Simulation summary

PdCu3Au (space group #8), at 4 GPa by DFT (PBEsol) -> density of states within about 0.2 eV of the Fermi energy 0.322 states/eV per atom
InGaN2 (space group #9), Cd at the In position (site 1 of 2), 1 in 12 by rev-vdW-DF2 (remark: doubtful) -> net spin magnetization integrated over the cell 0.463 Bohr magnetons, largest local magnetic moment (spin contribution) 0.071 Bohr magnetons
silver aluminum selenide (space group #156), +0.5% uniaxial strain along [1-100] by DFT (PBEsol) -> lowest optical phonon frequency at Γ (imaginary shown as negative) 52.15 cm⁻¹
Mg7Sn (space group P-6m2) by r2SCAN meta-GGA -> Drude plasma frequency 5.78 eV, r.m.s. Fermi speed 8.46 ×10⁵ m/s, ρ0λ product 13.2 ×10⁻¹⁶ Ω m², lowest Drude plasma frequency 5.66 eV, largest principal value of ωp 6.01 eV, ρ0λ along the best axis 12.4 ×10⁻¹⁶ Ω m²
magnetite (iron(II,III) oxide) (space group #227), Si at the O position, 12.5% Si by r2SCAN+rVV10 (remark: doubtful: the run may have ended in a false, metastable or unconverged electronic or spin state) -> density of states within about 0.4 eV of the Fermi energy 0.674 states/eV per atom, spin polarization near the Fermi level -56.45 %, net spin magnetization integrated over the cell 23.93 Bohr magnetons, largest local magnetic moment (spin contribution) 3.823 Bohr magnetons
La2Hf2O7(110) (Fd-3m) with a NbFeSb(110) (F-43m) overlayer by r2SCAN+rVV10 -> work of separation W_sep 1.21 J m-2, shortest distance across the interface 1.85 Å, interface dipole barrier 1.24 eV
In3N2As (space group #186) by r2SCAN meta-GGA -> formation enthalpy 0.01 eV per atom
In2Ga2AsP2Sb (space group #3), at 1.5 GPa by r2SCAN meta-GGA -> lowest optical phonon frequency at Γ (imaginary shown as negative) 55.94 cm⁻¹
KAsP2S6 (space group #4) by r2SCAN+rVV10 -> conduction-band effective mass 2.50 m_0
SbTeSe (space group C2/m) by r2SCAN with spin-orbit coupling -> E_inv (r2SCAN, negative for inverted bands) 0.34 eV
amorphous InGaZnO$_4$, gold at the indium position, avg. over sites by r2SCAN meta-GGA (remark: the same calculation in HSE06 failed its lab check; a learned potential made the glass) -> (0/+) charge transition level above the VBM 0.09 eV, (-/0) charge transition level above the VBM 1.60 eV, (2-/-) charge transition level above the VBM 1.25 eV, (2-/0) charge transition level above the VBM 1.43 eV
TiAu4 (space group #87), +0.75% uniaxial strain along [100] by DFT (PBEsol) -> density of states within about 0.2 eV of the Fermi energy 0.666 states/eV per atom, E(ε) − E(0) 0.234 meV/atom, uniaxial stress (tension positive) 0.735 GPa